formula	symmetry	theory	result
Na2CdS2	Ibam	GGA-PBEsol	cell volume V 464.2 Å³; number of formula units Z 4
FePt2Ni	C2/m	MACE-MPA-0 (machine-learned potential)	cell volume V (8 atoms) 110.2 Å³; volume per atom 13.78 Å³
Cu2VO3(AsO4)	Cc	r2SCAN+U+rVV10	cell volume V (Z = 4) 557.9 Å³
In4AlAsP4	R3m	GGA-PBEsol	cell volume V (hexagonal axes) 746.0 Å³; number of formula units Z 3